DFT results

WRh$_6$Sn (space group P4/mmm) | optB86b-vdW | density of states within about 0.2 eV of the Fermi energy 0.620 states/eV per atom
Sn2GeSi (space group R3m) | vdW-DF-C09 | density of states within about 0.2 eV of the Fermi energy 0.101 states/eV per atom
Ru$_3$Al$_5$ (space group P$\bar{6}$m2) | optB86b-vdW (remark: doubtful) | density of states within about 0.2 eV of the Fermi energy 0.497 states/eV per atom
CaLa$_2$Zn$_6$ (space group P6/mmm), -1.5% [0001] uniaxial strain | DFT-PBEsol | density of states within about 0.2 eV of the Fermi energy 0.765 states/eV per atom
θ-Al$_2$Cu (space group I4/mcm), +2.4% (100) biaxial strain | DFT-PBEsol | density of states within about 0.2 eV of the Fermi energy 0.347 states/eV per atom | energy relative to the unstrained structure 9.547 meV per atom | mean in-plane stress σ$_∥$ (positive = tensile) 4.032 GPa
La$_4$O (space group Pm$\bar{3}$m), -1.6% (110) biaxial strain | r2SCAN+D4 | density of states within about 0.2 eV of the Fermi energy 1.036 states/eV per atom | energy relative to the unstrained structure 4.549 meV per atom | mean in-plane stress σ$_∥$ (positive = tensile) -1.655 GPa
ordered Ta$_{0.5}$Nb$_{0.5}$ (space group P2$_1$/m) | DFT (LDA) | density of states within about 0.2 eV of the Fermi energy 1.417 states/eV per atom | average electron speed at the Fermi level 4.062 10⁵ m/s
Cr$_2$C (dichromium carbide) (space group I4/mcm) | MS1 | density of states within about 0.2 eV of the Fermi energy 0.705 states/eV per atom
V$_9$Cu (space group Cmmm), (010) surface, slab thickness = 4.0 Å | DFT-HSE06 | density of states within about 0.2 eV of the Fermi energy 0.983 states/eV per atom
La$_2$CI$_2$ (space group P$\bar{3}$m1), at the lattice parameters of Y$_2$CI$_2$ | DFT (LDA) | density of states within about 0.2 eV of the Fermi energy 0.408 states/eV per atom
ZnCuSb2 (space group Amm2) | HISS+SOC | density of states within about 0.2 eV of the Fermi energy 0.243 states/eV per atom | average electron speed at the Fermi level 12.22 10⁵ m/s
V$_3$PtB$_4$ (space group Pmmm) | r2SCAN+SOC | density of states within about 0.2 eV of the Fermi energy 0.717 states/eV per atom
HfNi$_5$ (space group Cmmm) | rev-vdW-DF2 (remark: doubtful: the average over energy may be far from the value at the Fermi level itself, and can even change the other way) | density of states within about 0.2 eV of the Fermi energy 0.996 states/eV per atom
CuNiSn (space group P-62m), on the lattice of PdNiSn | DFT-r2SCAN | density of states within about 0.2 eV of the Fermi energy 0.536 states/eV per atom
Ca2Rh3Mg (space group R-3m) | DFT-PBEsol | density of states within about 0.2 eV of the Fermi energy 0.867 states/eV per atom | modulus of rigidity (Hill average) 34.44 GPa | E$_{VRH}$ 92.79 GPa | C11 166.5 GPa | C12 93.72 GPa | C13 59.11 GPa
delafossite PdCoO2 (space group R-3m), at 5 GPa | HISS | density of states within about 0.2 eV of the Fermi energy 0.066 states/eV per atom
IrZn2 (space group Fm-3m) | AM05+SOC | density of states within about 0.2 eV of the Fermi energy 0.451 states/eV per atom | average electron speed at the Fermi level 5.092 10⁵ m/s
Ni$_2$Cu$_2$Al$_3$ (space group I4mm), -2.4% (001) biaxial strain | rev-vdW-DF2 | density of states within about 0.2 eV of the Fermi energy 0.312 states/eV per atom
HfCoZn (space group Cmcm), +1.5% [100] uniaxial strain | r2SCAN+SOC | density of states within about 0.2 eV of the Fermi energy 0.501 states/eV per atom | energy relative to the unstrained structure 1.573 meV per atom | longitudinal stress in uniaxial tension (+) or compression (−) 2.369 GPa
HfRuIrTl (space group F$\bar{4}$3m) | DFT-r2SCAN | density of states within about 0.2 eV of the Fermi energy 0.150 states/eV per atom | average electron speed at the Fermi level 3.955 10⁵ m/s
TaPt$_3$ (space group Pm$\bar{3}$m), at the lattice parameters of TaRu$_3$ | TM | density of states within about 0.2 eV of the Fermi energy 1.171 states/eV per atom | average electron speed at the Fermi level 2.753 10⁵ m/s
CaMoF$_6$ (space group R$\bar{3}$m), at the lattice parameters of SrMoF$_6$ | DFT-r2SCAN | density of states within about 0.2 eV of the Fermi energy 0.711 states/eV per atom | spin polarization near E$_F$ 100 % | maximum site-projected spin moment 1.742 μ_B
Sn$_4$CdTe$_5$ (space group I4), at the lattice parameters of Sn$_4$GeTe$_5$ | HISS | density of states within about 0.2 eV of the Fermi energy 0.065 states/eV per atom
AgS$_2$ (space group Pa$\bar{3}$), (001) surface, slab thickness = 6.1 Å | HISS+SOC | density of states within about 0.2 eV of the Fermi energy 0.649 states/eV per atom
rock-salt zirconium(IV) carbide (space group Fm$\bar{3}$m), -2% [111] uniaxial strain | SG4 | density of states within about 0.2 eV of the Fermi energy 0.153 states/eV per atom | average electron speed at the Fermi level 5.374 10⁵ m/s | energy relative to the unstrained structure 6.291 meV per atom | longitudinal stress in uniaxial tension (+) or compression (−) -7.772 GPa
Ti2RhAl5 (space group Cmmm) | MS2 | density of states within about 0.2 eV of the Fermi energy 0.550 states/eV per atom
TiPdAu (space group I4mm) | DFT-HSE06 | density of states within about 0.2 eV of the Fermi energy 0.317 states/eV per atom | average electron speed at the Fermi level 5.578 10⁵ m/s
Au$_2$AgSn$_3$In$_2$ (space group C222), at the lattice parameters of Au$_2$Ni$_3$AgIn$_2$ | DFT-PBEsol | density of states within about 0.2 eV of the Fermi energy 0.329 states/eV per atom
Sc$_2$PdSb$_3$ (space group P$\bar{4}$m2), +1.5% (001) biaxial strain | DFT-HSE06 | density of states within about 0.2 eV of the Fermi energy 0.449 states/eV per atom
W$_4$Nb$_5$ (space group P$\bar{3}$m1) | DFT-PBEsol | density of states within about 0.2 eV of the Fermi energy 0.684 states/eV per atom | modulus of rigidity (Hill average) 75.47 GPa | E$_{VRH}$ 204.9 GPa | C11 328.5 GPa | C12 194.1 GPa | C13 189.7 GPa
RhMgIn$_3$ (space group Pm$\bar{3}$m) | OFR2 | density of states within about 0.2 eV of the Fermi energy 0.472 states/eV per atom
KAg$_3$F$_6$ (space group Cmmm) | DFT (LDA) | density of states within about 0.2 eV of the Fermi energy 0.442 states/eV per atom